- NdPaN2Se in Pnnm: DFT-r2SCAN unit-cell volume 381.8 Å³, number of formula units Z 4
- TiNbO4 in P-1: r2SCAN+U unit cell volume (Z = 2) 135.5 Å³
- Hf2TaNbGe2 in Immm: DFT-HSE06 unit cell volume (12 atoms) 218.9 Å³
- RbKH2Cl4 in I422: DFT-PBEsol cell volume 392.1 Å³, number of formula units Z 2, volume per atom 24.50 Å³
- Hf2Mn3Al in P63/mmc: DFT-PBE unit cell volume 175.6 Å³, number of formula units Z 2
- FeHf2ZrN5 in Cm: DFT-r2SCAN unit cell volume (72 atoms) 862.6 Å³
- InAs in P4/nmm: vdW-DF-cx cell volume 93.91 Å³, number of formula units Z 2, volume per atom 23.48 Å³
- Mo2PtSe6 in C2/m: r2SCAN+rVV10 unit cell volume (18 atoms) 395.5 Å³, volume per atom 21.97 Å³
- lead metatantalate in P4/mmm: SOGGA unit cell volume (Z = 1) 123.9 Å³
- KCu3Te2 in C2/m: DFT-r2SCAN cell volume 561.1 Å³, number of atoms in the cell 24
- SrZnAsH in P4/nmm: DFT-r2SCAN cell volume V 151.1 Å³, number of atoms in the cell 8, volume per atom 18.89 Å³
- MgTaZn2 in Fm-3m: DFT-PBEsol unit cell volume 254.6 Å³, number of atoms in the cell 16, volume per atom 15.91 Å³